formula; symmetry; method; remark; magnetic-ion PDOS normalized to the total DOS at the poorer DMFT gap edge (0 when the gap is absent or determined by a wide band) [%]; electronic heat capacity coefficient by DMFT [mJ/(mol K²)]
DyTi₂Ga₄; I4/mmm, no. 139; PBEsol+DMFT at 600 K with a fixed double counting; 4f levels left out; 0.00; 20.58